At the DFT (r2SCAN) level, Mn1 Pd1 Zn2 (I4/mmm, #139) shows a single-crystal elastic constant C11 of 170 GPa, a single-crystal elastic constant C12 of 113 GPa, a single-crystal elastic constant C13 of 106 GPa, a single-crystal elastic constant C33 of 145 GPa, a single-crystal elastic constant C44 of 82.2 GPa and a single-crystal elastic constant C66 of 81.0 GPa. At the hybrid DFT (HSE06) level, S4 Si1 Tl4 (Cc, #9) shows an ω_max(Γ) in HSE06 without LO-TO splitting of 518 cm^-1, a Raman scattering efficiency of the strongest peak in the 150–450 cm⁻¹ range (HSE06) of 381.1 10⁻⁹ per cm and steradian, a total Raman scattering efficiency in the 150–450 cm⁻¹ range (HSE06, LO modes excluded) of 1144.2 10⁻⁹ per cm and steradian and an area of the most intense Raman band in the 150–450 cm⁻¹ range as a percentage of the full-spectrum area (HSE06) of 8 %.